Computed values

| Formula | Symmetry | System | Theory | Volume per atom [Å3/atom] |
|---|---|---|---|---|
| LiCuPu2O2Se2 | P-4m2 | - | r²SCAN | 17.4 |
| rhombohedral KScBi$_2$O$_6$ | R3 | ordered R3 structure with 50% unlike-atom pairs | GGA-PBEsol | 14.6 |
| cubic IrPtCuAl | F$\bar{4}$3m | - | MACE-MPA-0 (machine-learned potential) | 13.7 |
| CsYMo2O8 | P2/c | - | r²SCAN | 16.2 |
| rhombohedral GeSbSe$_3$ | R$\bar{3}$ | - | PBEsol+D3(BJ) | 24.3 |
| orthorhombic Ba$_4$Lu$_6$O$_{13}$ | Iba2 | - | r²SCAN | 16.6 |
| HfSbBi | P4/nmm | - | mBEEF | 25.1 |
| rhombohedral Pb$_4$Bi$_2$Te$_2$Se$_5$ | R$\bar{3}$m | - | r²SCAN+rVV10 | 30.5 |